Calculated properties

Within BLYP, CdZr3 (I4/mmm) (remark: doubtful: it includes the strain energy of another functional's geometry) is found to have a formation energy from the elements of -0.04 eV per atom. Ag2HgGeTe2Se2 (Fmm2) was studied in r²SCAN+rVV10, where its formation energy from the elements equals -0.14 eV per atom. Within PET-OMat-S (machine-learned potential), K2Tl3InBr6 (C2) is found to have a formation energy from the elements of -1.26 eV per atom. Within r²SCAN, SiSe (Pnma) (no spin) is found to have a formation energy from the elements of 0.04 eV per atom. NiRu7 (Fm-3m) was studied in GGA-PBEsol, where its formation energy from the elements equals 0.16 eV per atom. Within HSE06, Sr3W2O9 (C2/c) is found to have a formation energy from the elements of -2.69 eV per atom. ScHI2 (R3m) was studied in r²SCAN+D3(BJ), where its formation energy from the elements equals -1.33 eV per atom. Within r²SCANh, Y4Fe2O9 (P21/c) is found to have a formation energy from the elements of -3.18 eV per atom.